1. NaMnAsO4 (I-4): DFT (r2SCAN) cell volume V 219.9 Å³, number of formula units Z 2, volume per atom 15.71 Å³
2. monoclinic Li2Al2Se3S (C2): DFT-PBEsol cell volume V 354.8 Å³, number of formula units Z 2
3. Rb2HfF6 (Fm-3m): r²SCAN+U cell volume V 680.8 Å³, number of atoms in the cell 36
4. kotulskite (PdTe): HISS cell volume V 84.99 Å³, number of atoms in the cell 4
5. monoclinic TiIrSi2 (P21/m): DFT-PBE cell volume V (Z = 2) 114.9 Å³
6. W2MoSe9 (Cmmm): PET-MAD-S 1.6 (machine-learned potential) cell volume V 756.4 Å³, number of atoms in the cell 24
7. orthorhombic SbTaO4 (Pmn21): DFT-PBEsol cell volume V 164.2 Å³, number of formula units Z 2
8. orthorhombic YRhZn2Cd2 (Imm2): CAM-B3LYP cell volume V 215.3 Å³, number of formula units Z 2
9. CeUPu2N4 (P2/m): DFT (r2SCAN) cell volume V 122.8 Å³, number of formula units Z 1
10. hexagonal HfMoCN (P-6): DFT-PBEsol cell volume V (12 atoms) 139.8 Å³
11. tetragonal Ni2ZnGe (P4/mmm): r²SCAN+rVV10 cell volume V (Z = 1) 46.90 Å³, volume per atom 11.73 Å³
12. hexagonal TiNi (P-6m2): AM05 cell volume V 26.22 Å³, number of formula units Z 1, volume per atom 13.11 Å³
13. rhombohedral Sr2LaPt9 (R-3m): DFT (r2SCAN) cell volume V (hexagonal axes, Z = 3) 693.0 Å³
14. Mn3GaN (Pm-3m): SCAN (remark: doubtful) cell volume V 59.73 Å³, number of atoms in the cell 5, volume per atom 11.95 Å³
15. monoclinic Sc2Hf2Pd9Pt3 (Cm): DFT (r2SCAN) cell volume V 505.3 Å³, number of formula units Z 2, volume per atom 15.79 Å³
16. ScAl3N4 (Pm-3m): DFT-PBE cell volume V 75.44 Å³, number of formula units Z 1